{"compound": "CoSi (cobalt silicide)", "space_group": "Immm, orthorhombic", "method": "DFT-HSE06", "cell volume V (8 atoms) [Å³]": 89.16, "volume per atom [Å³]": 11.15}
{"compound": "AlVO4", "space_group": "Cmcm", "method": "DFT-r2SCAN", "cell volume V (24 atoms) [Å³]": 258.0}
{"compound": "Mg₂MoAs₂F", "space_group": "P6̄m2, hexagonal", "method": "PET-MAD-S 1.6 (machine-learned potential)", "cell volume V [Å³]": 112.7, "number of formula units Z": 1}
{"compound": "Hf8FeCoZn2", "space_group": "I4/mmm", "method": "PET-OMat-S (machine-learned potential)", "cell volume V [Å³]": 449.9, "number of formula units Z": 2, "volume per atom [Å³]": 18.74}